Computed values

| compound | space group | method | remark | total magnetic moment [μB per formula unit] |
|---|---|---|---|---|
| A15 V3Si | Pm-3n | r²SCAN | the magnetic order is undecided | 0.75 |
| Rb4Cu5O10 | C2/m | r²SCAN | - | 1.00 |
| tetragonal bismuth oxide (Bi2O3) | P-4 | r2SCAN+D4 | - | 0.00 |
| monoclinic BaGeH3 | C2/m | HSE06 | - | 0.00 |
| monoclinic strontium platinum selenide (SrPtSe2) | C2/m | r²SCAN | - | 0.00 |
| hexagonal Gd-Hg-Pb compound GdHgPb | P63/mmc | r²SCAN | another spin order may be lower | 7.30 |
| KAgMnCl6 | P312 | SCAN+rVV10 | another spin order may be lower | 3.00 |
| triclinic Li4CaGd4Mg3Si4O16F8 | P1 | r²SCAN | the magnetic order is undecided | 0.00 |
| orthorhombic Y2TiO3(O2)2 | Cmc21 | r2SCAN+rVV10 | - | 0.00 |
| H4NiO2F2 | C2/m | HSE06 | another spin order may be lower | 2.00 |
| rhombohedral calcium platinum oxide (Ca3PtO6) | R-3 | r²SCAN | - | 2.0 |
| hexagonal Tl3AsO4 | P63 | r2SCAN+rVV10 | - | 0.00 |
| trigonal Co-Ni-Cu compound Co2Ni3Cu | P-3m1 | PBEsol | - | 4.88 |
| LiPO3 | C2221 | r2SCAN0 | - | 0.00 |
| MnAuF3 | Pmma | r2SCAN+U | - | 0.00 |
| tetragonal copper cadmium oxide (Cu2CdO4) | I41/amd | r²SCAN | - | 0.00 |